Computed values

| formula | symmetry | functional | result |
|---|---|---|---|
| GdAl23Ge6O48 | Pm, #6 | PBE0 | cell volume (Z = 1) 776.1 Å³ |
| Mg2RuGa3 | R-3m, #166 | OFR2 | cell volume (hexagonal axes) 289.0 Å³; number of atoms in the cell 18; volume per atom 16.05 Å³ |
| CrMnPt4Al2 | P4mm, #99 | DFT (PBEsol) | cell volume 113.6 Å³; number of formula units Z 1 |
| V2Pd3 | Cmcm, #63 | SevenNet-l3i5 (machine-learned potential) | cell volume 291.8 Å³; number of atoms in the cell 20 |
| Sc3TaO7 | C2221 | DFT (PBEsol) | cell volume 508.5 Å³; number of atoms in the cell 44 |
| SrGa8Ge3Br32 | C2/m, #12 | rev-vdW-DF2 | cell volume (88 atoms) 2959 Å³ |
| CdHg2Zn3Se3Te3 | P31m, #157 | DFT (PBEsol) | cell volume (Z = 1) 338.8 Å³; volume per atom 28.23 Å³ |
| rock-salt InP | Fm-3m | hybrid DFT (HSE06) | cell volume 164.5 Å³; number of formula units Z 4; volume per atom 20.56 Å³ |
| Mn2F5 | C2/m, #12 | PBE+U | cell volume 440.4 Å³; number of formula units Z 4; volume per atom 15.73 Å³ |
| P4S10 | P-1, #2 | r2SCAN+rVV10 | cell volume 700.8 Å³; number of formula units Z 2 |
| L12 ZrRh3 | Pm-3m, #221 | OFR2 | cell volume (Z = 1) 60.04 Å³ |
| Ni4Al3In | Im-3m | DFT (PBEsol) | cell volume (16 atoms) 201.8 Å³ |
| Li6MgHf4Ir4Sn5 | I-4, #82 | DFT (r2SCAN) | cell volume (40 atoms) 668.0 Å³ |
| CsTmCdTe3 | Cmcm, #63 | r2SCAN+rVV10 | cell volume 870.7 Å³; number of atoms in the cell 24; volume per atom 36.28 Å³ |
| Ba4Ru4AsP3 | I4mm, #107 | DFT (PBEsol) | cell volume 638.1 Å³; number of atoms in the cell 24 |
| V5Ni | P6_3/mmc, #194 | MACE-MPA-0 (machine-learned potential) | cell volume 160.1 Å³; number of atoms in the cell 12; volume per atom 13.35 Å³ |